Simulation summary

When Nb4Pt4In3Ga (P-43m, no. 215) is calculated with r2SCAN+rVV10, harmonic, the ratio of the lowest phonon gap's upper edge to its lower (1 if there is no gap) by r2SCAN is 1, the zero-point energy by r2SCAN is 30.0 meV per atom and the vibrational entropy at 298 K by r2SCAN is 403 J/(mol K).

When Mn2CrSi (I4/mmm) is calculated with PBEsol+DMFT, the electronic heat capacity coefficient γ is 48.88 mJ/(mol K²).

When GaAl2As3 (Immm) is calculated with DFT (r2SCAN), the lowest optical phonon at the zone centre (negative if imaginary) is 62.62 cm⁻¹, the mean linear thermal expansion coefficient at 300 K is 20.57 10⁻⁶/K, the mean Grüneisen parameter at 300 K is 2.462, the heat capacity at constant pressure at 300 K is 151.32 J/(mol K) and the entropy at 298.15 K is 225.54 J/(mol K).

When pseudobrookite-type aluminum titanate (Al2TiO5) is calculated with r2SCAN, harmonic, the ratio of the lowest phonon gap's upper edge to its lower (1 if there is no gap) by r2SCAN is 1, the zero-point energy by r2SCAN is 85.0 meV per atom and the vibrational entropy at 298 K by r2SCAN is 104.0 J/(mol K). In experiments on Al2TiO5 (Cmcm), the standard entropy is 109.62 J/(mol K) (298 K).

When MgWB4 (Immm, no. 71) is calculated with DFT (r2SCAN), the energy above hull is 14 meV/atom, the cohesive energy is 6.03 eV/atom, the states at Fermi level is 0.19 per eV per atom, the unenhanced Sommerfeld coefficient is 2.70 mJ/(mol K²), the density is 7.93 g/cm³ and the formation energy with spin-orbit coupling is -0.283 eV/atom.

When Sc8Te (P-62m) is calculated with DFT (r2SCAN), the isochoric heat capacity (50 K) is 58.5 J/(mol K), the isochoric heat capacity (100 K) is 142.2 J/(mol K), the isochoric heat capacity (200 K) is 198.0 J/(mol K), the isochoric heat capacity (298 K) is 211.5 J/(mol K), the isochoric heat capacity (600 K) is 221.4 J/(mol K) and the isochoric heat capacity (1000 K) is 223.2 J/(mol K).

We ran DFT (r2SCAN) on Tl3BO3 (P63/m) and found that its vibrational entropy (50 K) is 57.4 J/(mol K), its vibrational entropy (100 K) is 116.2 J/(mol K), its vibrational entropy (200 K) is 193.2 J/(mol K), its vibrational entropy (298 K) is 245.0 J/(mol K), its vibrational entropy (600 K) is 349.3 J/(mol K) and its vibrational entropy (1000 K) is 433.3 J/(mol K).

We ran r2SCAN+rVV10 on K3Bi2MnSe6 (C2/m, no. 12) and found that its energy above hull is 52 meV/atom, its cohesive energy is 3.22 eV/atom, its states at Fermi level is 0.15 per eV per atom, its unenhanced Sommerfeld coefficient is 4.3 mJ/(mol K²), its density is 5.23 g/cm³ and its formation energy with spin-orbit coupling is -0.879 eV/atom.

When TaVMo2 (Pmma, no. 51) is calculated with DFT (r2SCAN), the energy above hull is 38 meV/atom, the cohesive energy is 6.11 eV/atom, the states at Fermi level is 0.66 per eV per atom, the unenhanced Sommerfeld coefficient is 6.24 mJ/(mol K²), the density is 11.34 g/cm³ and the formation energy with spin-orbit coupling is -0.139 eV/atom.

We ran DFT (r2SCAN) on SrAc2H4S2 (I4/mmm, no. 139) and found that its isochoric heat capacity (50 K) is 46.8 J/(mol K), its isochoric heat capacity (100 K) is 88.2 J/(mol K), its isochoric heat capacity (200 K) is 125.1 J/(mol K), its isochoric heat capacity (298 K) is 152.1 J/(mol K), its isochoric heat capacity (600 K) is 197.1 J/(mol K) and its isochoric heat capacity (1000 K) is 213.3 J/(mol K).

We ran r2SCAN+rVV10 on AuSbPo (C2/c, no. 15) and found that its energy above hull is 0.0 meV/atom, its cohesive energy is 3.07 eV/atom, its states at Fermi level is 0.05 per eV per atom, its unenhanced Sommerfeld coefficient is 0.33 mJ/(mol K²), its density is 10.33 g/cm³ and its formation energy with spin-orbit coupling is -0.017 eV/atom.

When a-GeTe6Se3 is calculated with r2SCAN+rVV10 (remark: a learned potential made the glass), the vibrational entropy at 300 K is 5.77 k_B per atom and the zero-point energy is 20.3 meV/atom.